Computed values

With PBEsol+DMFT, we obtain for monoclinic TaTiPt10 [C2/m, no. 12] an electronic heat capacity coefficient γ of 22.32 mJ/(mol K²).
Calculations on tetragonal Ho4Co3Ga16 [P4/mmm, no. 123] with r2SCAN yield an energy above hull of 0.0 meV/atom, a states at Fermi level of 0.16 per eV per atom, an unenhanced Sommerfeld coefficient of 9.0 mJ/(mol K²) and a density of 8.35 g/cm³.
Calculations on trigonal Sr7Mg4Cd13As16 [P-3m1, no. 164] (element: Cd) with a learned potential, harmonic, on a structure that the potential relaxed and DFT didn't yield a ratio of the lowest phonon gap's upper edge to its lower (1 if there is no gap) by a learned potential of 1.08, a zero-point energy by a learned potential of 24.7 meV per atom, a vibrational entropy at 298 K by a learned potential of 1600 J/(mol K) and a mean frequency of Cd's vibrations by a learned potential of 94 cm⁻¹.
With PET-OMat, harmonic, at constant volume, on a structure that the potential relaxed and DFT didn't, we obtain for trigonal Au2RuMoO6 [P3, no. 143] a harmonic heat capacity at 298 K by a learned potential of 198 J/(mol K).